DFT results

Mo1 Pd4 W1 [P4/mmm] was studied in r2SCAN meta-GGA, where its cell volume equals 89.88 Å³, its number of atoms in the cell equals 6 and its volume per atom equals 14.98 Å³.

Within r2SCAN meta-GGA, NbW2Mo [P4mm] is found to have a cell volume (Z = 1) of 65.08 Å³ and a volume per atom of 16.27 Å³.

Within r2SCAN meta-GGA, Br7 Mn2 Rb3 [I4/mmm] is found to have a cell volume of 790.3 Å³ and a number of atoms in the cell of 24.

Within r2SCAN meta-GGA, Al8 Fe4 Mg1 [I4/mmm] is found to have a cell volume (Z = 2) of 372.3 Å³ and a volume per atom of 14.32 Å³.

Sc2Br4ICl [Cm] was studied in vdW-DF3-opt1, where its cell volume equals 485.0 Å³ and its number of atoms in the cell equals 16.

Ag1 O8 Sc1 Te2 [Cmmm] was studied in MACE-MPA-0+D3(BJ) (machine-learned potential), where its cell volume equals 309.4 Å³, its number of atoms in the cell equals 24 and its volume per atom equals 12.89 Å³.

Within SevenNet-l3i5 (machine-learned potential), Al1 Hf2 N1 [Immm] is found to have a cell volume of 124.5 Å³ and a number of atoms in the cell of 8.

P14 S6 [Cm] was studied in r²SCAN+D4, where its cell volume equals 1017 Å³, its number of formula units Z equals 2 and its volume per atom equals 25.43 Å³.

Within PBE+D3(BJ), Ge1 Te4 Zr1 [Cmc21] is found to have a cell volume (Z = 4) of 674.6 Å³ and a volume per atom of 28.11 Å³.

Within DFT (PBEsol), Co1 Ni3 Pd2 Pt2 [C2/m] is found to have a cell volume (Z = 2) of 204.1 Å³.

Lu8Fe2InGa5 [I4/mmm] was studied in DFT (PBEsol), where its cell volume equals 632.3 Å³, its number of formula units Z equals 2 and its volume per atom equals 19.76 Å³.

Within r2SCAN meta-GGA, Li2BaSiSTe3 [Cm] is found to have a cell volume (Z = 2) of 473.7 Å³.

N4 Sn3 [Cmmm] was studied in r²SCAN+rVV10, where its cell volume equals 185.1 Å³, its number of atoms in the cell equals 14 and its volume per atom equals 13.22 Å³.

Se4 Si1 Tl2 Zn1 [I-42m] was studied in PET-OMat-S (machine-learned potential), where its cell volume equals 435.3 Å³ and its number of atoms in the cell equals 16.

Ni15Zn4Ga [P4/mmm] was studied in r2SCAN meta-GGA, where its cell volume equals 220.6 Å³, its number of atoms in the cell equals 20 and its volume per atom equals 11.03 Å³.

Within DFT (PBE), Ge1 N2 Zn1 [P3m1] is found to have a cell volume (4 atoms) of 48.42 Å³.

Cd4 Pt1 [Im-3m] was studied in DFT (PBEsol), where its cell volume (10 atoms) equals 236.0 Å³.

P1 Se1 Y2 [R-3m] was studied in r2SCAN meta-GGA, where its cell volume (hexagonal axes) equals 281.4 Å³, its number of atoms in the cell equals 12 and its volume per atom equals 23.45 Å³.

Within r2SCAN meta-GGA, YMnRuGe2 [I-4m2] is found to have a cell volume (Z = 2) of 173.9 Å³.

Within PBE+D3(BJ), hawleyite (CdS) is found to have a cell volume (8 atoms) of 202.4 Å³.

Hg1 Li1 Pb2 [R-3m] was studied in r2SCAN meta-GGA, where its cell volume (hexagonal axes, Z = 3) equals 323.6 Å³ and its volume per atom equals 26.97 Å³.

Within TM, pyrite-type PbO2 is found to have a cell volume (12 atoms) of 157.5 Å³.

Within MS-B86bl, Ga3 In1 N4 [Pmm2] is found to have a cell volume (8 atoms) of 100.0 Å³ and a volume per atom of 12.50 Å³.

Ag3 Pt1 [Pm-3m] was studied in optB86b-vdW, where its cell volume equals 66.18 Å³ and its number of atoms in the cell equals 4.

Cd2 Hg1 S4 Zn1 [I-42m] was studied in DFT (PBEsol), where its cell volume equals 374.7 Å³ and its number of formula units Z equals 2.

Al1 N8 Zr7 [Fm-3m] was studied in r2SCAN meta-GGA, where its cell volume equals 746.2 Å³ and its number of atoms in the cell equals 64.

Within r2SCAN meta-GGA, Zr3WOs3 [R-3] is found to have a cell volume (hexagonal axes) of 724.9 Å³ and a number of formula units Z of 6.

Within HSE06+D3, marcasite-type RuAs2 [Pnnm] is found to have a cell volume (6 atoms) of 95.52 Å³.

Within r2SCAN meta-GGA, B2 Ca1 Rh2 Ru1 [Cmmm] is found to have a cell volume (12 atoms) of 156.5 Å³.

MnRuFeAl [F-43m] was studied in DFT-LDA (remark: not the ground state), where its cell volume (Z = 4) equals 186.9 Å³ and its volume per atom equals 11.68 Å³.

NiAgIn4 [P4/mmm] was studied in BLYP, where its cell volume (6 atoms) equals 150.5 Å³.

Within DFT (PBE), K2HfF6 [C2/c] is found to have a cell volume (Z = 4) of 542.1 Å³ and a volume per atom of 15.06 Å³.